Computed values

Task: estimate the r2SCAN result for Ti$_2$Cu$_3$Si in #194.
Answer: free-carrier plasma frequency 3.36 eV, root mean square (RMS) electron velocity on the Fermi surface 3.68 ×10⁵ m/s, ρλ 16.7 ×10⁻¹⁶ Ω m², lowest Drude plasma frequency 3.10 eV, largest principal value of ω$_p$ 3.82 eV and figure of merit ρλ along the optimal transport axis 12.7 ×10⁻¹⁶ Ω m²

Q: What does r2SCAN give for SrAuZn2Si in I4mm?
A: The free-carrier plasma frequency is 5.54 eV, the root mean square (RMS) electron velocity on the Fermi surface is 8.99 ×10⁵ m/s, the ρλ is 14.9 ×10⁻¹⁶ Ω m², the lowest Drude plasma frequency is 4.90 eV, the largest principal value of ω$_p$ is 6.62 eV and the figure of merit ρλ along the optimal transport axis is 12.2 ×10⁻¹⁶ Ω m².

Q: What does r2SCAN give for VCo$_2$Ni in #123?
A: The free-carrier plasma frequency is 3.85 eV, the root mean square (RMS) electron velocity on the Fermi surface is 4.08 ×10⁵ m/s, the ρλ is 15.1 ×10⁻¹⁶ Ω m², the lowest Drude plasma frequency is 3.73 eV, the largest principal value of ω$_p$ is 3.90 eV and the figure of merit ρλ along the optimal transport axis is 14.4 ×10⁻¹⁶ Ω m².

Task: estimate the r2SCAN result for BaCuSn$_2$S$_4$ in #63.
Answer: free-carrier plasma frequency 2.34 eV, root mean square (RMS) electron velocity on the Fermi surface 4.29 ×10⁵ m/s, ρλ 40.4 ×10⁻¹⁶ Ω m², lowest Drude plasma frequency 1.82 eV, largest principal value of ω$_p$ 3.03 eV and figure of merit ρλ along the optimal transport axis 24.3 ×10⁻¹⁶ Ω m²

Task: estimate the r2SCAN result for VWP$_2$ in #164.
Answer: free-carrier plasma frequency 4.22 eV, root mean square (RMS) electron velocity on the Fermi surface 4.40 ×10⁵ m/s, ρλ 13.5 ×10⁻¹⁶ Ω m², lowest Drude plasma frequency 3.86 eV, largest principal value of ω$_p$ 4.86 eV and figure of merit ρλ along the optimal transport axis 9.75 ×10⁻¹⁶ Ω m²

Q: What does r2SCAN give for NbNiCu in #187?
A: The free-carrier plasma frequency is 5.85 eV, the root mean square (RMS) electron velocity on the Fermi surface is 4.75 ×10⁵ m/s, the ρλ is 7.37 ×10⁻¹⁶ Ω m², the lowest Drude plasma frequency is 5.44 eV, the largest principal value of ω$_p$ is 6.58 eV and the figure of merit ρλ along the optimal transport axis is 6.44 ×10⁻¹⁶ Ω m².

Q: What does r2SCAN give for V2W2Al in C2/m?
A: The free-carrier plasma frequency is 2.85 eV, the root mean square (RMS) electron velocity on the Fermi surface is 2.82 ×10⁵ m/s, the ρλ is 18.8 ×10⁻¹⁶ Ω m², the lowest Drude plasma frequency is 2.46 eV, the largest principal value of ω$_p$ is 3.21 eV and the figure of merit ρλ along the optimal transport axis is 16.3 ×10⁻¹⁶ Ω m².

Q: What does r2SCAN give for Zr$_2$TiCu in #123?
A: The free-carrier plasma frequency is 3.39 eV, the root mean square (RMS) electron velocity on the Fermi surface is 3.58 ×10⁵ m/s, the ρλ is 16.4 ×10⁻¹⁶ Ω m², the lowest Drude plasma frequency is 2.70 eV, the largest principal value of ω$_p$ is 3.69 eV and the figure of merit ρλ along the optimal transport axis is 13.8 ×10⁻¹⁶ Ω m².